Calculations on BNb4Se5 (space group C2/m) with r2SCAN meta-GGA yield an electrons per atom (filled shells, Nb 4d) of 4.0, a band centre from the Fermi level (filled shells, Nb 4d) of -3.24 eV, an electrons per atom (filled shells, B 2p) of 2.5, a band centre from the Fermi level (filled shells, B 2p) of -3.41 eV, an electrons per atom (filled shells, Se 4p) of 4.4 and a band centre from the Fermi level (filled shells, Se 4p) of -3.44 eV. With r2SCAN meta-GGA, we obtain for CoCr2Pt9 (space group P4/mmm) an electrons per atom (filled shells, Cr 3d) of 4.9, a band centre from the Fermi level (filled shells, Cr 3d) of -2.21 eV, an electrons per atom (filled shells, Co 3d) of 7.5, a band centre from the Fermi level (filled shells, Co 3d) of -2.81 eV, an electrons per atom (filled shells, Pt 5d) of 9.0 and a band centre from the Fermi level (filled shells, Pt 5d) of -3.66 eV. Calculations on Ge2PdYb (space group Immm) with r2SCAN meta-GGA yield an electrons per atom (filled shells, Ge 4s) of 1.3, a band centre from the Fermi level (filled shells, Ge 4s) of -8.70 eV, an electrons per atom (filled shells, Ge 4p) of 2.7 and a band centre from the Fermi level (filled shells, Ge 4p) of -3.14 eV. With r2SCAN meta-GGA, we obtain for Cu2GaSr2 (space group C2/c) an electrons per atom (filled shells, Cu 3d) of 9.8, a band centre from the Fermi level (filled shells, Cu 3d) of -2.93 eV, an electrons per atom (filled shells, Ga 4s) of 1.6, a band centre from the Fermi level (filled shells, Ga 4s) of -6.16 eV, an electrons per atom (filled shells, Ga 4p) of 3.3 and a band centre from the Fermi level (filled shells, Ga 4p) of -1.92 eV. Calculations on S2Se2V3 (space group C2/m) with r2SCAN meta-GGA yield an electrons per atom (filled shells, V 3d) of 3.8, a band centre from the Fermi level (filled shells, V 3d) of -2.20 eV, an electrons per atom (filled shells, Se 4p) of 4.7, a band centre from the Fermi level (filled shells, Se 4p) of -3.80 eV, an electrons per atom (filled shells, S 3p) of 4.7 and a band centre from the Fermi level (filled shells, S 3p) of -4.14 eV. Calculations on Fe4LaO12Sr3 (space group Im-3m) with r2SCAN+U yield an electrons per atom (filled shells, La 5d) of 1.1, a band centre from the Fermi level (filled shells, La 5d) of -3.29 eV, an electrons per atom (filled shells, La 4f) of 0.2, a band centre from the Fermi level (filled shells, La 4f) of -2.34 eV, an electrons per atom (filled shells, Fe 3d) of 5.6 and a band centre from the Fermi level (filled shells, Fe 3d) of -6.35 eV. Calculations on Pd6PtSn12 (space group R-3) with r2SCAN meta-GGA yield an electrons per atom (filled shells, Pd 4d) of 9.3, a band centre from the Fermi level (filled shells, Pd 4d) of -3.69 eV, an electrons per atom (filled shells, Pt 5d) of 9.0, a band centre from the Fermi level (filled shells, Pt 5d) of -3.79 eV, an electrons per atom (filled shells, Sn 5s) of 1.5 and a band centre from the Fermi level (filled shells, Sn 5s) of -7.29 eV. With r2SCAN meta-GGA, we obtain for Cu2GaTi (space group F-43m) an electrons per atom (filled shells, Cu 3d) of 9.7, a band centre from the Fermi level (filled shells, Cu 3d) of -3.57 eV, an electrons per atom (filled shells, Ti 3d) of 3.1, a band centre from the Fermi level (filled shells, Ti 3d) of -2.17 eV, an electrons per atom (filled shells, Ga 4s) of 1.3 and a band centre from the Fermi level (filled shells, Ga 4s) of -7.31 eV. Calculations on AgSe3TlU (space group Cmcm) with r2SCAN+rVV10 yield an electrons per atom (filled shells, U 5f) of 2.9 and an electrons per atom (filled shells, Se 4p) of 4.5. With r2SCAN meta-GGA, we obtain for filled skutterudite As12BaRu4 an electrons per atom (filled shells, Ba 5p) of 5.9, a band centre from the Fermi level (filled shells, Ba 5p) of -12.85 eV, an electrons per atom (filled shells, Ru 4d) of 7.5, a band centre from the Fermi level (filled shells, Ru 4d) of -1.82 eV, an electrons per atom (filled shells, As 4s) of 1.7 and a band centre from the Fermi level (filled shells, As 4s) of -10.62 eV. With r2SCAN meta-GGA, we obtain for Ba3N4O9Si6 (space group P3) an electrons per atom (filled shells, N 2p) of 4.6 and a band centre from the valence band top (filled shells, N 2p) of -3.43 eV. With r2SCAN+rVV10, we obtain for BrGeI2Tl (space group I4cm) an electrons per atom (filled shells, I 5p) of 5.2, a band centre from the valence band top (filled shells, I 5p) of -2.79 eV, an electrons per atom (filled shells, Br 4p) of 5.3 and a band centre from the valence band top (filled shells, Br 4p) of -3.34 eV. Calculations on MnS8Sc3Tl3 (space group R-3m) with r2SCAN meta-GGA yield an electrons per atom (filled shells, Tl 6s) of 1.8, a band centre from the Fermi level (filled shells, Tl 6s) of -4.80 eV, an electrons per atom (filled shells, Tl 6p) of 0.9, an electrons per atom (filled shells, Mn 3d) of 5.2, a band centre from the Fermi level (filled shells, Mn 3d) of -3.86 eV and an electrons per atom (filled shells, Sc 3d) of 1.6. Calculations on BHO9P2RbV (space group P21/c) with r2SCAN+U yield an electrons per atom (filled shells, B 2p) of 1.1, a band centre from the valence band top (filled shells, B 2p) of -8.41 eV, an electrons per atom (filled shells, P 3p) of 1.1, a band centre from the valence band top (filled shells, P 3p) of -6.96 eV, an electrons per atom (filled shells, O 2p) of 5.0 and a band centre from the valence band top (filled shells, O 2p) of -4.75 eV. Calculations on CaGa5Rh (space group P4/mmm) with r2SCAN meta-GGA yield an electrons per atom (filled shells, Rh 4d) of 8.4, a band centre from the Fermi level (filled shells, Rh 4d) of -3.01 eV, an electrons per atom (filled shells, Ga 4s) of 1.2, a band centre from the Fermi level (filled shells, Ga 4s) of -6.21 eV, an electrons per atom (filled shells, Ga 4p) of 2.1 and a band centre from the Fermi level (filled shells, Ga 4p) of -3.28 eV. With r2SCAN+rVV10, we obtain for Bi3InTe6 (space group Cmc21) an electrons per atom (filled shells, Te 5s) of 1.8, a band centre from the valence band top (filled shells, Te 5s) of -10.62 eV, an electrons per atom (filled shells, Te 5p) of 4.4 and a band centre from the valence band top (filled shells, Te 5p) of -2.10 eV. Calculations on Ca2La6CoRu (space group Fm-3m) with r2SCAN meta-GGA yield an electrons per atom (filled shells, La 5d) of 2.3, a band centre from the Fermi level (filled shells, La 5d) of -1.45 eV, an electrons per atom (filled shells, La 4f) of 0.2, a band centre from the Fermi level (filled shells, La 4f) of -1.43 eV, an electrons per atom (filled shells, Co 3d) of 7.9 and a band centre from the Fermi level (filled shells, Co 3d) of -1.96 eV. Calculations on CsYMnSe3 (space group Cmcm) with r2SCAN+rVV10 yield an electrons per atom (filled shells, Cs 5p) of 6.0, a band centre from the valence band top (filled shells, Cs 5p) of -7.99 eV, an electrons per atom (filled shells, Y 4d) of 1.8, an electrons per atom (filled shells, Mn 3d) of 5.4, a band centre from the valence band top (filled shells, Mn 3d) of -2.46 eV and an electrons per atom (filled shells, Se 4p) of 4.9. With r2SCAN meta-GGA, we obtain for GaY2Zn5 (space group Cmcm) an electrons per atom (filled shells, Y 4d) of 2.5, a band centre from the Fermi level (filled shells, Y 4d) of -2.00 eV, an electrons per atom (filled shells, Zn 3d) of 9.9, a band centre from the Fermi level (filled shells, Zn 3d) of -7.39 eV, an electrons per atom (filled shells, Ga 4s) of 1.3 and a band centre from the Fermi level (filled shells, Ga 4s) of -6.45 eV. With r2SCAN meta-GGA, we obtain for CdCePt (space group P-62m) an electrons per atom (filled shells, Ce 5d) of 2.3, a band centre from the Fermi level (filled shells, Ce 5d) of -2.52 eV, an electrons per atom (filled shells, Ce 4f) of 1.2, a band centre from the Fermi level (filled shells, Ce 4f) of -0.28 eV, an electrons per atom (filled shells, Pt 5d) of 9.1 and a band centre from the Fermi level (filled shells, Pt 5d) of -3.28 eV. Calculations on Np2MnIr3 (space group R-3m) with r2SCAN meta-GGA yield an electrons per atom (filled shells, Ir 5d) of 7.9 and a band centre from the Fermi level (filled shells, Ir 5d) of -3.09 eV. With r2SCAN meta-GGA, we obtain for NbPt3Ti2 (space group Imma) an electrons per atom (filled shells, Ti 3d) of 2.8, a band centre from the Fermi level (filled shells, Ti 3d) of -2.12 eV, an electrons per atom (filled shells, Nb 4d) of 4.3, a band centre from the Fermi level (filled shells, Nb 4d) of -2.52 eV, an electrons per atom (filled shells, Pt 5d) of 8.8 and a band centre from the Fermi level (filled shells, Pt 5d) of -4.19 eV. Calculations on AlInN2 (space group Pmc21) with r2SCAN meta-GGA yield an electrons per atom (filled shells, In 5s) of 0.7, a band centre from the valence band top (filled shells, In 5s) of -5.54 eV, an electrons per atom (filled shells, In 5p) of 1.0, a band centre from the valence band top (filled shells, In 5p) of -2.73 eV, an electrons per atom (filled shells, Al 3p) of 0.8 and a band centre from the valence band top (filled shells, Al 3p) of -3.25 eV. Calculations on C2SbSnV4 (space group P-6m2) with r2SCAN meta-GGA yield an electrons per atom (filled shells, C 2p) of 3.4, a band centre from the Fermi level (filled shells, C 2p) of -4.44 eV, an electrons per atom (filled shells, Sb 5s) of 1.6, a band centre from the Fermi level (filled shells, Sb 5s) of -10.17 eV, an electrons per atom (filled shells, Sb 5p) of 3.5 and a band centre from the Fermi level (filled shells, Sb 5p) of -4.27 eV. Calculations on HfZr12Bi3 (space group Pmmm) with r2SCAN meta-GGA yield an electrons per atom (filled shells, Hf 5d) of 3.0, a band centre from the Fermi level (filled shells, Hf 5d) of -1.11 eV, an electrons per atom (filled shells, Zr 4d) of 3.2, a band centre from the Fermi level (filled shells, Zr 4d) of -1.33 eV, an electrons per atom (filled shells, Bi 6s) of 1.6 and a band centre from the Fermi level (filled shells, Bi 6s) of -11.79 eV. With r2SCAN+rVV10, we obtain for LaSe4Y2 (space group Cmcm) an electrons per atom (filled shells, La 5d) of 1.8, an electrons per atom (filled shells, La 4f) of 0.2, a band centre from the Fermi level (filled shells, La 4f) of -2.98 eV, an electrons per atom (filled shells, Y 4d) of 1.9, an electrons per atom (filled shells, Se 4p) of 4.6 and a band centre from the Fermi level (filled shells, Se 4p) of -4.48 eV. Calculations on Se (space group C2/m) with r2SCAN+rVV10 yield an electrons per atom (filled shells, Se 4p) of 4.0 and a band centre from the valence band top (filled shells, Se 4p) of -3.77 eV. With r2SCAN meta-GGA, we obtain for Au3Ba2Sn4Zn (space group P-4m2) an electrons per atom (filled shells, Ba 5p) of 6.0, a band centre from the Fermi level (filled shells, Ba 5p) of -13.72 eV, an electrons per atom (filled shells, Au 5d) of 9.7, a band centre from the Fermi level (filled shells, Au 5d) of -4.88 eV, an electrons per atom (filled shells, Zn 3d) of 10 and a band centre from the Fermi level (filled shells, Zn 3d) of -7.44 eV. With r2SCAN meta-GGA, we obtain for Ba2BiLaO6 (space group R-3) an electrons per atom (filled shells, Ba 5p) of 5.9, a band centre from the valence band top (filled shells, Ba 5p) of -10.58 eV, an electrons per atom (filled shells, La 5d) of 1.3, a band centre from the valence band top (filled shells, La 5d) of -1.88 eV, an electrons per atom (filled shells, La 4f) of 0.3 and a band centre from the valence band top (filled shells, La 4f) of -0.91 eV. With r2SCAN meta-GGA, we obtain for AgBiC2O6 (space group C2/c) an electrons per atom (filled shells, C 2p) of 1.4, a band centre from the valence band top (filled shells, C 2p) of -6.72 eV, an electrons per atom (filled shells, O 2p) of 4.8 and a band centre from the valence band top (filled shells, O 2p) of -4.05 eV. Calculations on Cl3F6Na2 (space group C2/c) with r2SCAN meta-GGA yield an electrons per atom (filled shells, Cl 3p) of 4.4, a band centre from the valence band top (filled shells, Cl 3p) of -2.59 eV, an electrons per atom (filled shells, F 2p) of 5.4 and a band centre from the valence band top (filled shells, F 2p) of -3.35 eV. With r2SCAN meta-GGA, we obtain for Ba3CCl4O3 (space group Pnma) an electrons per atom (filled shells, Cl 3p) of 5.8 and a band centre from the valence band top (filled shells, Cl 3p) of -1.41 eV.